{"formula": "NbRuCu", "sg": "I4mm", "xc": "MACE-MPA-0 (machine-learned potential)", "remark": "without LO-TO splitting", "top optical phonon [cm⁻¹]": 198}
{"formula": "CrFO4S", "sg": "P-1", "case": "temp. 600 K", "xc": "r2SCAN+U", "median free path (heat carriers) [nm]": 5.8, "median speed (heat carriers) [km/s]": 3.4, "median lifetime (heat carriers) [ps]": 1.8}
{"formula": "montroydite (HgO)", "sg": "Pnma", "xc": "r2SCAN+rVV10 shifted to the HSE06 gap", "calculated onset above band gap [eV]": 0.54, "onset of direct absorption at 10 per μm [eV]": 3.72, "direct absorption at 589 nm [per μm]": 0.00, "efficiency of an ideal solar cell 0.5 μm thick by direct absorption [%]": 4.3}
{"formula": "O6Ti3V", "sg": "R3", "case": "point defect Vac_{O}^0, at the O-rich extreme", "xc": "DFT-r2SCAN", "defect formation energy [eV]": 6.18}
{"formula": "Au4Rb4SSe2Te", "sg": "Imm2", "case": "pressurized to 4 GPa", "xc": "r2SCAN0", "calculated smallest direct gap [eV]": 3.950}
{"formula": "Al2CS", "sg": "I-42d", "case": "S on Al's site", "xc": "DFT-HSE06", "transition level above valence band (+2/+1) [eV]": 0.22, "transition level below conduction band (+2/+1) [eV]": 2.30, "transition level above valence band (+1/0) [eV]": 1.00, "transition level below conduction band (+1/0) [eV]": 1.52, "transition level above valence band (0/-1) [eV]": 1.77, "transition level below conduction band (0/-1) [eV]": 0.75}
{"formula": "γ-O2Te", "sg": "P212121", "case": "point defect V_{O}, Wyckoff 4a (0.23, 0.36, 0.54), at the chemical potential limit that most favors the defect", "xc": "r2SCAN with HSE06 band edges", "remark": "further charges may be stable", "formation energy with Fermi level in mid gap [eV]": 1.18}
{"formula": "norsethite BaC2MgO6(10-14) surface", "sg": "R-3m", "case": "O termination above 2 O, from the bulk band edges", "xc": "DFT-r2SCAN", "surface electron affinity [eV]": 1.41}
{"formula": "GePd5Zr", "sg": "P4/mmm", "xc": "DFT-r2SCAN", "volume [Å³ per atom]": 16.1}
{"formula": "CaMnSe2", "sg": "R-3m", "xc": "DFT-r2SCAN", "energy above hull [meV/atom]": 59, "cohesive energy [eV/atom]": 4.17, "density [g/cm³]": 4.56}
{"formula": "CdHgO2(31-1) surface", "sg": "C2/m", "case": "O termination above HgCd, from the bulk band edges", "xc": "DFT-HSE06", "surface electron affinity [eV]": 4.10}
{"formula": "Au5Mn2(112) surface", "sg": "C2/m", "case": "Au5Mn2 termination above Au5Mn2", "xc": "DFT-r2SCAN", "tensile surface stress averaged over directions [N/m]": 2.6}